First-principles data

## TiRh2Al5 in Cm, -0.8% uniaxial strain along [001]
HSE06 results
computed VBM–CBM gap: 0.00 eV

## V3B4 in Immm, no. 71, +1% uniaxial strain along [100]
HISS results
computed VBM–CBM gap: 0.00 eV

## Sc2WRuC3 in Cm, no. 8
r2SCAN results
atomic volume: 12.9 A^3/atom

## C18H14N4O2S in P-1, no. 2
HSE06 results
computed smallest direct band-gap energy E_g,dir: 2.29 eV
computed E_gap with SO coupling: 2.27 eV

## Ba3Ge2Si2 in Immm, no. 71, +0.75% biaxial strain in the (001) plane
r2SCAN results
N(E) within ~0.2 eV of E_F: 0.505 states/eV per atom
E_strain: 0.730 meV/atom
avg. in-plane stress (+ = tension): 0.684 GPa

## Pt6CuIn in P4/mmm, no. 123
r2SCAN results
DOS at the Fermi level (SOC included): 0.91 per eV per atom

## Fe3CrO6 in Cm
HSE06 results
remark: the magnetic order is undecided
largest atom-resolved magnetic moment: 3.95 μ_B
J_s: 0.00 T
min(E_non-FM) − E_FM: -177 meV per magnetic atom

## ScGaAu2O6 in P2/m, no. 10
PBEsol results
softest optical mode frequency at q = 0 (negative if unstable): 48.04 cm-1

## amorphous 46.2Ta2O5·24.8Y2O3·29.1ZrO2
r²SCAN+rVV10 results
remark: a learned potential made the glass
minimum thermal conductivity κ_min at room temperature from the Cahill model: 0.86 W/mK
high-temperature k_min from the Cahill model: 0.94 W/mK
longitudinal elastic wave speed: 4.53 km/s
shear-wave velocity V_S: 2.44 km/s

## ZrTe2Br5 in C2/m, no. 12, (22-1) surface plane
r²SCAN+rVV10 results
specific surface energy: 0.20 J m⁻²

## Cs2LiCuF6 in P-3m1, no. 164
r2SCAN results
computed VBM–CBM gap: 2.21 eV

## Ni5GaAl4 in P4/mmm
r2SCAN results
ΔH_f: -0.61 eV per atom

## Ba2AsSe3Br in Pnma, Se on As's site
r²SCAN+rVV10 with HSE06 band edges results
remark: further charges may be stable
emission FWHM at room temperature for electron capture in charge state 0: 0.32 eV

## Si2N2O, Ni migration by the interstitial mechanism, orthorhombic, charge +1, unpaired electrons: 1
RPA+ on r²SCAN's orbitals results
remark: this method missed its lab check
migration energy along the [0 0 1] direction: 0.15 eV

## ThIr2Ge2 in P4/nmm, no. 129
r2SCAN results
6d orbital population per Th atom (occupied states): 2.7
occupied Th 6d band centre relative to E_F: -3.02 eV
5f orbital population per Th atom (occupied states): 0.6
occupied Th 5f band centre relative to E_F: -2.09 eV
5d orbital population per Ir atom (occupied states): 8.0
occupied Ir 5d band centre relative to E_F: -3.25 eV

## LiMg in P-6m2, no. 187
vdW-DF results
remark: doubtful
Fermi velocity averaged over the Fermi surface: 8.533 10⁵ m/s

## V2CrGa in P42/mmc, no. 131
r²SCAN + SOC results
orbital moment μ_L of V with magnetisation parallel to [110]: -0.017 μ_B

## BaMg2CoGa in P4/mmm, no. 123
r2SCAN results
atomic volume: 23.7 A^3/atom

## Mg3Cu8Ag in P3m1
r2SCAN results
average Bader charge of Mg: 1.58 e
average Bader charge of Cu: -0.55 e
average Bader charge of Ag: -0.37 e

## Ba3Ta2S8 in P2/m, no. 10
r²SCAN+rVV10 results
elastic constant C11: 68.9 GPa
elastic constant C12: 25.2 GPa
elastic constant C13: 39.6 GPa
elastic constant C22: 88.7 GPa
elastic constant C23: 29.2 GPa
elastic constant C33: 88.8 GPa

## KBr2Cl6 in C2/c, no. 15
HSE06 results
max. abs. magnetic moment per Cl atom (within atomic spheres): 0.20 μ_B
max. abs. magnetic moment per Br atom (within atomic spheres): 0.12 μ_B

## TlPbSeI in R3m, no. 160
r²SCAN+rVV10 results
ΔH_f: -0.64 eV per atom

## K2LiScP2 in Ibam
r²SCAN+rVV10 results
computed smallest direct band-gap energy E_g,dir: 1.59 eV

## LaYPd4 in F-43m, no. 216
r2SCAN results
EFG V_zz (La): 0.00 ×10²¹ V/m²
EFG V_zz (Y): 0.00 ×10²¹ V/m²
EFG V_zz (Pd): -11.4 ×10²¹ V/m²
η_Q(Pd): 0.00
absolute value of the nuclear quadrupole coupling constant of palladium: 182 MHz
highest Pd NQR frequency: 54.6 MHz